Calculated properties

r2SCAN gives TiSiP (P4/nmm, no. 129) a unit cell volume (6 atoms) of 88.50 Å³.
EAM (force field) predicts that TaPd2Cu (I4/mmm) (remark: doubtful: it relaxed to a cell whose proportions differ from the given one's by over 8%) has a unit cell volume (Z = 2) of 118.2 Å³.
r2SCAN predicts that GaLu5Te4 (I4/m, no. 87) has a unit cell volume (20 atoms) of 540.6 Å³.
r2SCAN+rVV10 predicts that Sn2Sb2O5 (P2/m, no. 10) has a unit cell volume of 1115 Å³ and a number of formula units Z of 8.
GFN1-xTB (tight binding) predicts that SnSi5 (Fmm2, no. 42) has a unit cell volume (48 atoms) of 1184 Å³.
LDA gives WTa3Ti2C3 (P3m1, no. 156) a unit cell volume of 115.4 Å³, a number of formula units Z of 1 and a volume per atom of 12.82 Å³.
optB86b-vdW predicts that N2H8BiTeF3 (P3m1, no. 156) has a unit cell volume (Z = 1) of 196.2 Å³.
r2SCAN+rVV10 predicts that Rb4CsF5 (R-3m, no. 166) has a unit cell volume (hexagonal axes) of 679.8 Å³ and a number of formula units Z of 3.
r2SCAN predicts that Ga3InSe4 (P63mc, no. 186) has a unit cell volume of 430.7 Å³ and a number of formula units Z of 2.
PBEsol predicts that NbTaCr2O8 (Imm2, no. 44) has a unit cell volume of 256.6 Å³ and a number of formula units Z of 2.
PET-OMat-S (machine-learned potential) gives SnSc3C (Pm-3m, no. 221) a unit cell volume of 93.26 Å³ and a number of atoms in the cell of 5.
N12 predicts that Sc2HgSe2Te2 (C2, no. 5) has a unit cell volume of 460.8 Å³ and a number of atoms in the cell of 14.
PET-MAD-S 1.6 (machine-learned potential) predicts that half-Heusler PbAuSc has a unit cell volume (12 atoms) of 285.4 Å³ and a volume per atom of 23.78 Å³.
r2SCAN gives Ni4Pd2FeMn (Pmm2, no. 25) a unit cell volume (8 atoms) of 98.29 Å³.
r2SCAN predicts that OsAgBa2O6 (I4/m, no. 87) has a unit cell volume of 297.2 Å³ and a number of atoms in the cell of 20.
PBEsol gives CuRuNb2 (Fm-3m, no. 225) a unit cell volume (Z = 4) of 243.4 Å³.
rigid-ion Morse (force field) predicts that magnesium orthogermanate (Fd-3m, no. 227) has a unit cell volume (56 atoms) of 580.6 Å³.
PBEsol predicts that Mn2BaSb2 (I4/mmm, no. 139) (remark: not the ground state) has a unit cell volume of 247.1 Å³, a number of formula units Z of 2 and a volume per atom of 24.71 Å³.
optB88-vdW predicts that Sn3ZnPb2S6 (C2/m, no. 12) has a unit cell volume of 615.3 Å³ and a number of atoms in the cell of 24.
PET-OMAD-S (machine-learned potential) predicts that Na3InSe2 (Pmmm, no. 47) has a unit cell volume of 188.3 Å³ and a number of atoms in the cell of 6.
SevenNet-l3i5 (machine-learned potential) predicts that Zn3MgCa2O6 (R3, no. 146) has a unit cell volume (hexagonal axes) of 503.7 Å³ and a number of formula units Z of 3.
PBEsol+D3 gives CdCl2-type anhydrous magnesium chloride a unit cell volume (hexagonal axes) of 192.1 Å³ and a number of atoms in the cell of 9.
MACE-MPA-0 (machine-learned potential) gives Y3Sc2InN6 (C2/m) a unit cell volume (24 atoms) of 322.0 Å³.
r2SCAN gives NiZr2P2 (P63/mmc, no. 194) a unit cell volume (10 atoms) of 160.5 Å³.